## In₂MoSbO₈ (space group Cmmm, no. 65)
r2SCAN+U and HSE06 results
highest longitudinal-optic (LO) polar mode frequency: 833 1/cm

## Tb₂O₃ (space group C2/m, no. 12)
DFT (r2SCAN) results
highest longitudinal-optic (LO) polar mode frequency: 626 1/cm

## Li2O2 (space group P-6m2)
DFT (r2SCAN) results
highest longitudinal-optic (LO) polar mode frequency: 715 1/cm

## alpha-AgSbS2 (space group C2/c)
DFT (r2SCAN) results
highest longitudinal-optic (LO) polar mode frequency: 336 1/cm

## MgP₃O₉ (space group Cc, no. 9)
r2SCAN and HSE06 results
highest longitudinal-optic (LO) polar mode frequency: 1333 1/cm

## BaInGaF₆ (space group P3m1, no. 156)
DFT (r2SCAN) results
highest longitudinal-optic (LO) polar mode frequency: 524 1/cm

## cubic Ni-I boracite (Ni₃B₇O₁₃I)
r2SCAN+U and HSE06 results
highest longitudinal-optic (LO) polar mode frequency: 1245 1/cm

## MgTiTeO₆ (space group P3̄1c, no. 163)
DFT (r2SCAN) results
highest longitudinal-optic (LO) polar mode frequency: 760 1/cm

## Y₂MoO₆ (space group I4₁/acd, no. 142)
DFT (r2SCAN) results
highest longitudinal-optic (LO) polar mode frequency: 916 1/cm

## lead-tin yellow type I (Pb₂SnO₄) (space group P4₂/mbc, no. 135)
DFT (r2SCAN) results
highest longitudinal-optic (LO) polar mode frequency: 602 1/cm

## Ba(N3)2 (space group P21/m)
DFT (r2SCAN) results
highest longitudinal-optic (LO) polar mode frequency: 2240 1/cm

## YMgScSe₄ (space group Imma, no. 74)
r2SCAN and r2SCAN+rVV10 results
highest longitudinal-optic (LO) polar mode frequency: 312 1/cm

## SnGeS₃ (space group P2₁/c, no. 14)
r2SCAN and r2SCAN+rVV10 results
highest longitudinal-optic (LO) polar mode frequency: 439 1/cm

## Pb(AsF₆)F (space group P1̄, no. 2)
r2SCAN and r2SCAN+rVV10 results
highest longitudinal-optic (LO) polar mode frequency: 747 1/cm

## Ag2HfF6 (space group P-62m)
DFT (r2SCAN) results
highest longitudinal-optic (LO) polar mode frequency: 475 1/cm

## CoCrO4 (space group Cmcm)
r2SCAN+U and HSE06 results
highest longitudinal-optic (LO) polar mode frequency: 1017 1/cm